DFT results

According to r2SCAN+rVV10, C₂Er₇I₁₂N (space group P-1, No. 2) has a principal component of the electric field gradient at the nitrogen site of 1.09 ×10²¹ V/m², a N-site field-gradient asymmetry parameter of 0.24, an absolute value of the nuclear quadrupole coupling constant of nitrogen of 0.539 MHz and a highest NQR transition frequency for N of 0.437 MHz.
According to r2SCAN, Mg₅Rh₆V (space group Cmmm, No. 65) has a principal component of the electric field gradient at the vanadium site of 0.61 ×10²¹ V/m², a V-site field-gradient asymmetry parameter of 0.21, an absolute value of the nuclear quadrupole coupling constant of vanadium of 0.764 MHz and a highest NQR transition frequency for V of 0.163 MHz.
At the r2SCAN+rVV10 level, H₂SeSi (space group Pnna, No. 52) shows a principal component of the electric field gradient at the selenium site of -33.4 ×10²¹ V/m² and a Se-site field-gradient asymmetry parameter of 0.37.
At the r2SCAN level, N₃Sc₂Ti₂ (space group C2/m, No. 12) shows a principal component of the electric field gradient at the scandium site of 0.88 ×10²¹ V/m², a Sc-site field-gradient asymmetry parameter of 0.21, an absolute value of the nuclear quadrupole coupling constant of scandium of 4.68 MHz, a highest NQR transition frequency for Sc of 0.998 MHz, a principal component of the electric field gradient at the titanium site of -4.48 ×10²¹ V/m² and a Ti-site field-gradient asymmetry parameter of 0.43.
At the r2SCAN level, Ag₂Cu₂La₃ (space group C2/m, No. 12) shows a principal component of the electric field gradient at the copper site of 6.12 ×10²¹ V/m², a Cu-site field-gradient asymmetry parameter of 0.19, an absolute value of the nuclear quadrupole coupling constant of copper of 32.5 MHz, a highest NQR transition frequency for Cu of 16.4 MHz, a principal component of the electric field gradient at the silver site of -9.32 ×10²¹ V/m² and an Ag-site field-gradient asymmetry parameter of 0.00.
According to r2SCAN+rVV10, C₁₄H₁₂O₄S (space group Cc, No. 9) has a principal component of the electric field gradient at the sulfur site of 8.65 ×10²¹ V/m², a S-site field-gradient asymmetry parameter of 0.15, an absolute value of the nuclear quadrupole coupling constant of sulfur of 14.5 MHz and a highest NQR transition frequency for S of 7.28 MHz.
At the r2SCAN level, BaGaHSn (space group P3m1, No. 156) shows a principal component of the electric field gradient at the barium site of 4.74 ×10²¹ V/m², a Ba-site field-gradient asymmetry parameter of 0.00, an absolute value of the nuclear quadrupole coupling constant of barium of 27.1 MHz, a highest NQR transition frequency for Ba of 13.5 MHz, a principal component of the electric field gradient at the gallium site of 2.51 ×10²¹ V/m² and a Ga-site field-gradient asymmetry parameter of 0.00.
According to r2SCAN+rVV10, Cl₆GdLiRb₂ (space group Fm-3m, No. 225) has a principal component of the electric field gradient at the rubidium site of 0.00 ×10²¹ V/m², a principal component of the electric field gradient at the lithium site of 0.00 ×10²¹ V/m², a principal component of the electric field gradient at the gadolinium site of 0.00 ×10²¹ V/m², a principal component of the electric field gradient at the chlorine site of 3.07 ×10²¹ V/m², a Cl-site field-gradient asymmetry parameter of 0.00 and an absolute value of the nuclear quadrupole coupling constant of chlorine of 6.06 MHz.
According to r2SCAN+rVV10, C₆H₁₈B₃Cl₆N₃Si₃ (space group R3c, No. 161) has a principal component of the electric field gradient at the nitrogen site of 3.53 ×10²¹ V/m², a N-site field-gradient asymmetry parameter of 0.48, an absolute value of the nuclear quadrupole coupling constant of nitrogen of 1.74 MHz, a highest NQR transition frequency for N of 1.52 MHz, a principal component of the electric field gradient at the silicon site of -8.41 ×10²¹ V/m² and a Si-site field-gradient asymmetry parameter of 0.61.
At the r2SCAN level, CaLaMgO₆Ta (space group Pc, No. 7) shows a principal component of the electric field gradient at the calcium site of -2.18 ×10²¹ V/m², a Ca-site field-gradient asymmetry parameter of 0.09, an absolute value of the nuclear quadrupole coupling constant of calcium of 2.15 MHz, a highest NQR transition frequency for Ca of 0.461 MHz, a principal component of the electric field gradient at the lanthanum site of -11.5 ×10²¹ V/m² and a La-site field-gradient asymmetry parameter of 0.34.
At the r2SCAN level, MoNi₂Pd (space group Pmmm, No. 47) shows a principal component of the electric field gradient at the molybdenum site of 4.25 ×10²¹ V/m², a Mo-site field-gradient asymmetry parameter of 0.12, an absolute value of the nuclear quadrupole coupling constant of molybdenum of 2.26 MHz, a highest NQR transition frequency for Mo of 0.676 MHz, a principal component of the electric field gradient at the nickel site of -3.73 ×10²¹ V/m² and a Ni-site field-gradient asymmetry parameter of 0.00.
At the r2SCAN level, AlBiGa (space group P2₁/m, No. 11) shows a principal component of the electric field gradient at the gallium site of 5.65 ×10²¹ V/m², a Ga-site field-gradient asymmetry parameter of 0.24, an absolute value of the nuclear quadrupole coupling constant of gallium of 23.4 MHz, a highest NQR transition frequency for Ga of 11.8 MHz, a principal component of the electric field gradient at the aluminum site of 1.48 ×10²¹ V/m² and an Al-site field-gradient asymmetry parameter of 0.02.